compound & symmetry & theory & result \\
\hline
C2 Si2 Y3 & Cmmm & r²SCAN & unit cell volume (Z = 2) 262.4 Å³; volume per atom 18.74 Å³ \\
Ti1 W1 & Cmmm & GGA-PBEsol & unit cell volume 62.52 Å³; number of formula units Z 2; volume per atom 15.63 Å³ \\
Ni2SiTe4 & P21/m & r²SCAN+rVV10 & unit cell volume (Z = 2) 343.0 Å³ \\
Mg2 Zn1 Zr2 & I4/mmm & MACE-MPA-0 (machine-learned potential) & unit cell volume (10 atoms) 206.5 Å³ \\